{"formula": "α-quartz germanium dioxide", "xc": "DFT (LDA)", "unit-cell volume (9 atoms) [Å³]": 116.5, "volume per atom [Å³]": 12.94}
{"formula": "VTiC2", "sg": "P-6m2", "xc": "MS2", "unit-cell volume (4 atoms) [Å³]": 38.07}
{"formula": "cubic SnAuSb", "sg": "#216", "xc": "hybrid DFT (HSE06)", "unit-cell volume (Z = 4) [Å³]": 311.4}
{"formula": "tetragonal PtTiSr₂O₆", "sg": "#87", "xc": "DFT (r2SCAN)", "unit-cell volume [Å³]": 241.8, "number of formula units Z": 2}
{"formula": "tetragonal AgMoZr₂", "sg": "#123", "xc": "hybrid DFT (HSE06)", "unit-cell volume (4 atoms) [Å³]": 78.23}
{"formula": "cubic silica", "sg": "#230", "xc": "hybrid DFT (HSE06)", "unit-cell volume [Å³]": 1043, "number of atoms in the cell": 72}
{"formula": "SrSnTe2", "sg": "P212121", "xc": "DFT (PBE)", "unit-cell volume [Å³]": 584.3, "number of atoms in the cell": 16}
{"formula": "rhombohedral GeTiN₂", "sg": "#166", "xc": "DFT (PBE)", "unit-cell volume (hexagonal axes) [Å³]": 133.2, "number of formula units Z": 3}
{"formula": "orthorhombic PbCs₂Sb₂", "sg": "#72", "xc": "PET-OMat-S (machine-learned potential)", "unit-cell volume (Z = 4) [Å³]": 1017}
{"formula": "BiCuIrO5", "sg": "Cc", "xc": "DFT (r2SCAN)", "unit-cell volume [Å³]": 420.5, "number of formula units Z": 4}
{"formula": "rhombohedral La₂ON", "sg": "#166", "xc": "DFT (r2SCAN)", "unit-cell volume (hexagonal axes) [Å³]": 213.4, "number of formula units Z": 3, "volume per atom [Å³]": 17.78}
{"formula": "(SCl3)(SO3Cl)", "sg": "P3", "xc": "r²SCAN+D4", "unit-cell volume (9 atoms) [Å³]": 229.8}
{"formula": "fluorite-type strontium chloride", "sg": "#225", "xc": "PBEsol, at 300 K with vibrations, on the crystal relaxed again in that", "unit-cell volume [Å³]": 337.6, "number of formula units Z": 4}
{"formula": "orthorhombic silicon ditelluride", "sg": "#72", "xc": "vdW-DF-cx", "unit-cell volume [Å³]": 385.3, "number of formula units Z": 4}
{"formula": "tetragonal BaLi₂P₂", "sg": "#139", "xc": "WC", "unit-cell volume (10 atoms) [Å³]": 196.2}
{"formula": "trirutile-type magnesium tantalate", "xc": "PET-OMat-S (machine-learned potential)", "unit-cell volume (18 atoms) [Å³]": 211.3}